Computed values

According to DFT-HSE06, MgHgTe2 [P-4m2, no. 115] has a unit-cell volume of 138.1 Å³, a number of formula units Z of 1 and a volume per atom of 34.53 Å³. According to DFT-r2SCAN, CsMg2Ca2As3 [Pmmm, no. 47] has a volume of the conventional unit cell (Z = 1) of 254.1 Å³.